Simulation summary

Q: What does SevenNet-l3i5 (machine-learned potential) give for Ge4Ni2VZr (P4mm, no. 99)?
A: The G_VRH is 52.98 GPa, the isotropic Young's modulus in the Voigt–Reuss–Hill (VRH) scheme is 138.5 GPa, the stiffness matrix element C11 is 192.2 GPa, the stiffness matrix element C12 is 104.2 GPa, the stiffness matrix element C13 is 81.58 GPa and the stiffness matrix element C33 is 164.1 GPa.

Task: estimate the PET-OMAD-S (machine-learned potential) result for AsGa4P2Sb (Cm, no. 8) (1 + 1 superlattice).
Answer: G_VRH 37.23 GPa, isotropic Young's modulus in the Voigt–Reuss–Hill (VRH) scheme 93.88 GPa, frequency of the highest optical mode at Γ in the computed cell 342.5 cm-1, Poisson's ratio (Hill) 0.261, Vickers hardness (empirical model) 5.621 GPa and aggregate compressional wave velocity VP 4.834 km s⁻¹

Task: estimate the MACE-MPA-0 (machine-learned potential) result for B2HoNi3 (P6/mmm, no. 191) (remark: not the ground state).
Answer: G_VRH 105.4 GPa, isotropic Young's modulus in the Voigt–Reuss–Hill (VRH) scheme 268.1 GPa, stiffness matrix element C11 342.1 GPa, stiffness matrix element C12 92.24 GPa, stiffness matrix element C13 141.8 GPa and stiffness matrix element C33 325.7 GPa

Task: estimate the r²SCAN result for AgC2Rb (P42/mmc, no. 131).
Answer: G_VRH 12.03 GPa, isotropic Young's modulus in the Voigt–Reuss–Hill (VRH) scheme 31.27 GPa, stiffness matrix element C11 151.9 GPa, stiffness matrix element C12 4.70 GPa and stiffness matrix element C13 6.90 GPa

Task: estimate the PET-OMat-S (machine-learned potential) result for Au5Fe (Cmmm, no. 65).
Answer: G_VRH 18.06 GPa, isotropic Young's modulus in the Voigt–Reuss–Hill (VRH) scheme 51.83 GPa, Poisson's ratio (Hill) 0.435, aggregate compressional wave velocity VP 3.062 km s⁻¹, polycrystalline shear wave velocity 1.038 km s⁻¹ and Debye temperature from elastic wave velocities 136.2 K

Q: What does PET-MAD-S 1.6 (machine-learned potential) give for RbScTe2 (R-3m, no. 166)?
A: The G_VRH is 20.97 GPa, the isotropic Young's modulus in the Voigt–Reuss–Hill (VRH) scheme is 51.76 GPa, the stiffness matrix element C11 is 60.74 GPa, the stiffness matrix element C12 is 14.82 GPa, the stiffness matrix element C13 is 20.42 GPa and the stiffness matrix element C33 is 59.67 GPa.

Q: What does GGA-PBEsol give for Al3Fe2RhTa3 (P-62m, no. 189)?
A: The G_VRH is 77.66 GPa, the isotropic Young's modulus in the Voigt–Reuss–Hill (VRH) scheme is 207.0 GPa, the stiffness matrix element C11 is 311.2 GPa, the stiffness matrix element C12 is 151.4 GPa, the stiffness matrix element C13 is 178.3 GPa and the stiffness matrix element C33 is 232.8 GPa.

Task: estimate the GGA-PBEsol result for BaLaPt (P4/nmm, no. 129).
Answer: G_VRH 8.73 GPa, isotropic Young's modulus in the Voigt–Reuss–Hill (VRH) scheme 24.42 GPa, stiffness matrix element C11 60.22 GPa, stiffness matrix element C12 25.29 GPa, stiffness matrix element C13 32.63 GPa and stiffness matrix element C33 58.40 GPa

Task: estimate the PET-MAD-S 1.6+D3(BJ) (machine-learned potential) result for Hg2MgTe3 (Cmc21, no. 36).
Answer: G_VRH 12.16 GPa, isotropic Young's modulus in the Voigt–Reuss–Hill (VRH) scheme 33.14 GPa, Poisson's ratio (Hill) 0.362, aggregate compressional wave velocity VP 2.940 km s⁻¹, polycrystalline shear wave velocity 1.366 km s⁻¹ and Debye temperature from elastic wave velocities 141.0 K

Task: estimate the PET-MAD-S 1.6 (machine-learned potential) result for AlAs2In3P2 (P3m1, no. 156).
Answer: G_VRH 30.78 GPa, isotropic Young's modulus in the Voigt–Reuss–Hill (VRH) scheme 79.55 GPa, stiffness matrix element C11 105.9 GPa, stiffness matrix element C12 48.04 GPa, stiffness matrix element C13 33.37 GPa and stiffness matrix element C33 133.0 GPa

Q: What does MACE-MPA-0 (machine-learned potential) give for InPdPrPt (P63mc, no. 186)?
A: The G_VRH is 35.07 GPa, the isotropic Young's modulus in the Voigt–Reuss–Hill (VRH) scheme is 93.18 GPa, the stiffness matrix element C11 is 151.5 GPa, the stiffness matrix element C12 is 79.87 GPa, the stiffness matrix element C13 is 59.32 GPa and the stiffness matrix element C33 is 124.5 GPa.

Task: estimate the PET-OMAD-S (machine-learned potential) result for CuIn2Zn (P63/mmc, no. 194).
Answer: G_VRH 7.43 GPa, isotropic Young's modulus in the Voigt–Reuss–Hill (VRH) scheme 21.43 GPa, stiffness matrix element C11 101.1 GPa, stiffness matrix element C12 65.66 GPa, stiffness matrix element C13 45.70 GPa and stiffness matrix element C33 63.36 GPa

Q: What does PET-OMat-S (machine-learned potential) give for AgCuY2 (Amm2, no. 38)?
A: The G_VRH is 12.64 GPa, the isotropic Young's modulus in the Voigt–Reuss–Hill (VRH) scheme is 35.54 GPa, the Poisson's ratio (Hill) is 0.406, the aggregate compressional wave velocity VP is 3.582 km s⁻¹, the polycrystalline shear wave velocity is 1.425 km s⁻¹ and the Debye temperature from elastic wave velocities is 168.3 K.

Task: estimate the r²SCAN result for In3AlNP3 (P3m1).
Answer: G_VRH 37.93 GPa, isotropic Young's modulus in the Voigt–Reuss–Hill (VRH) scheme 98.64 GPa, stiffness matrix element C11 133.5 GPa, stiffness matrix element C12 58.53 GPa, stiffness matrix element C13 48.30 GPa and stiffness matrix element C33 165.2 GPa

Task: estimate the SevenNet-0 (machine-learned potential) result for TlInTi2O7 (C2).
Answer: G_VRH 30.94 GPa, isotropic Young's modulus in the Voigt–Reuss–Hill (VRH) scheme 84.73 GPa, frequency of the highest optical mode at Γ in the computed cell 787.8 cm-1, In2Ti2O7–Tl2Ti2O7 mixing energy (C2/m endmembers as reference) 0.314 meV atom⁻¹, Poisson's ratio (Hill) 0.369 and aggregate compressional wave velocity VP 5.229 km s⁻¹

Task: estimate the DFT-LDA result for LaP4Sn3 (Pm-3m, no. 221).
Answer: G_VRH 37.31 GPa, isotropic Young's modulus in the Voigt–Reuss–Hill (VRH) scheme 96.67 GPa, frequency of the highest optical mode at Γ in the computed cell 325.4 cm-1, Poisson's ratio (Hill) 0.295, aggregate compressional wave velocity VP 4.742 km s⁻¹ and polycrystalline shear wave velocity 2.555 km s⁻¹

Task: estimate the GGA-PBEsol result for O6Si2Zr (C2/m, no. 12).
Answer: G_VRH 124.0 GPa, isotropic Young's modulus in the Voigt–Reuss–Hill (VRH) scheme 315.0 GPa, Poisson's ratio (Hill) 0.270, aggregate compressional wave velocity VP 9.256 km s⁻¹ and polycrystalline shear wave velocity 5.193 km s⁻¹

Task: estimate the MACE-MPA-0 (machine-learned potential) result for HfInSe (P4/nmm, no. 129).
Answer: G_VRH 26.31 GPa, isotropic Young's modulus in the Voigt–Reuss–Hill (VRH) scheme 71.75 GPa, stiffness matrix element C11 102.5 GPa, stiffness matrix element C12 98.60 GPa, stiffness matrix element C13 49.98 GPa and stiffness matrix element C33 192.2 GPa

Task: estimate the PET-OMat-S+D3(BJ) (machine-learned potential) result for HS2Sb (C2/m, no. 12).
Answer: G_VRH 8.52 GPa, isotropic Young's modulus in the Voigt–Reuss–Hill (VRH) scheme 22.44 GPa and Poisson's ratio (Hill) 0.317

Q: What does PET-OMAD-S (machine-learned potential) give for Be3CdCu3S7 (R3m, no. 160)?
A: The G_VRH is 26.96 GPa, the isotropic Young's modulus in the Voigt–Reuss–Hill (VRH) scheme is 73.04 GPa, the stiffness matrix element C11 is 116.3 GPa, the stiffness matrix element C12 is 57.35 GPa, the stiffness matrix element C13 is 65.06 GPa and the stiffness matrix element C33 is 154.2 GPa.

Q: What does PET-OMat-S (machine-learned potential) give for Sc2Al3BN6 (R3)?
A: The G_VRH is 88.73 GPa, the isotropic Young's modulus in the Voigt–Reuss–Hill (VRH) scheme is 228.4 GPa, the stiffness matrix element C11 is 305.5 GPa, the stiffness matrix element C12 is 130.8 GPa, the stiffness matrix element C13 is 123.2 GPa and the stiffness matrix element C33 is 252.9 GPa.

Task: estimate the PET-MAD-S 1.6 (machine-learned potential) result for C3Nb3TaTi2 (P3m1, no. 156).
Answer: G_VRH 52.81 GPa, isotropic Young's modulus in the Voigt–Reuss–Hill (VRH) scheme 145.0 GPa, stiffness matrix element C11 350.5 GPa, stiffness matrix element C12 104.1 GPa, stiffness matrix element C13 112.7 GPa and stiffness matrix element C33 344.7 GPa

Q: What does MACE-MPA-0 (machine-learned potential) give for GeTaTi (P-62m, no. 189)?
A: The G_VRH is 97.21 GPa, the isotropic Young's modulus in the Voigt–Reuss–Hill (VRH) scheme is 250.1 GPa, the stiffness matrix element C11 is 314.8 GPa, the stiffness matrix element C12 is 140.2 GPa, the stiffness matrix element C13 is 144.2 GPa and the stiffness matrix element C33 is 274.4 GPa.

Q: What does GGA-PBEsol give for F6PdSr (R-3, no. 148)?
A: The G_VRH is 9.44 GPa, the isotropic Young's modulus in the Voigt–Reuss–Hill (VRH) scheme is 23.59 GPa, the stiffness matrix element C11 is 25.37 GPa, the stiffness matrix element C12 is 3.69 GPa and the stiffness matrix element C13 is 13.35 GPa.

Task: estimate the MACE-MPA-0 (machine-learned potential) result for Ge4PdV7 (P-3m1, no. 164).
Answer: G_VRH 43.17 GPa, isotropic Young's modulus in the Voigt–Reuss–Hill (VRH) scheme 119.0 GPa, stiffness matrix element C11 229.5 GPa, stiffness matrix element C12 155.7 GPa, stiffness matrix element C13 124.6 GPa and stiffness matrix element C33 206.7 GPa

Task: estimate the GGA-PBEsol result for GaInLu2O6 (C2/m, no. 12).
Answer: G_VRH 84.99 GPa, isotropic Young's modulus in the Voigt–Reuss–Hill (VRH) scheme 222.1 GPa, frequency of the highest optical mode at Γ in the computed cell 641.6 cm-1, GaLuO3–InLuO3 mixing energy (Cmcm endmembers as reference) 11.72 meV atom⁻¹, Poisson's ratio (Hill) 0.306 and aggregate compressional wave velocity VP 5.716 km s⁻¹

Task: estimate the PET-MAD-S 1.6 (machine-learned potential) result for Al4GaInN6 (P3m1, no. 156).
Answer: G_VRH 103.8 GPa, isotropic Young's modulus in the Voigt–Reuss–Hill (VRH) scheme 262.5 GPa, stiffness matrix element C11 337.9 GPa, stiffness matrix element C12 118.9 GPa, stiffness matrix element C13 97.77 GPa and stiffness matrix element C33 365.7 GPa

Task: estimate the PBEsol+U result for Na6S2Se (I4/mmm).
Answer: G_VRH 17.27 GPa, isotropic Young's modulus in the Voigt–Reuss–Hill (VRH) scheme 42.97 GPa, stiffness matrix element C11 50.59 GPa, stiffness matrix element C12 17.22 GPa and stiffness matrix element C13 15.88 GPa

Task: estimate the MACE-MPA-0 (machine-learned potential) result for Cd7Se6Te (R3m).
Answer: G_VRH 12.85 GPa, isotropic Young's modulus in the Voigt–Reuss–Hill (VRH) scheme 34.68 GPa, stiffness matrix element C11 60.02 GPa, stiffness matrix element C12 29.70 GPa, stiffness matrix element C13 25.38 GPa and stiffness matrix element C33 63.59 GPa

Task: estimate the MACE-MPA-0 (machine-learned potential) result for Fe3Nb2Pt3 (Pmmm, no. 47).
Answer: G_VRH 100.6 GPa, isotropic Young's modulus in the Voigt–Reuss–Hill (VRH) scheme 261.7 GPa, Poisson's ratio (Hill) 0.300, aggregate compressional wave velocity VP 5.098 km s⁻¹, polycrystalline shear wave velocity 2.724 km s⁻¹ and Debye temperature from elastic wave velocities 372.7 K

Q: What does GGA-PBEsol give for Br6Ca2InK (R3, no. 146)?
A: The G_VRH is 7.34 GPa, the isotropic Young's modulus in the Voigt–Reuss–Hill (VRH) scheme is 19.75 GPa, the stiffness matrix element C11 is 34.62 GPa, the stiffness matrix element C12 is 21.54 GPa and the stiffness matrix element C13 is 16.36 GPa.

Q: What does MACE-MPA-0 (machine-learned potential) give for FeSc5 (C2/m, no. 12)?
A: The G_VRH is 26.67 GPa, the isotropic Young's modulus in the Voigt–Reuss–Hill (VRH) scheme is 67.61 GPa, the Poisson's ratio (Hill) is 0.268, the aggregate compressional wave velocity VP is 4.851 km s⁻¹, the polycrystalline shear wave velocity is 2.732 km s⁻¹ and the Debye temperature from elastic wave velocities is 324.2 K.